Computed values

Q: What does PET-OMat-S+D3(BJ) (machine-learned potential) give for Sc6InYN8 in R3m?
A: The volume of the unit cell (hexagonal axes) is 566.1 Å³ and the number of atoms in the cell is 48.

Q: What does r2SCAN+rVV10 give for HgBe3F6 in R3m?
A: The volume of the unit cell (hexagonal axes, 120 atoms) is 2057 Å³.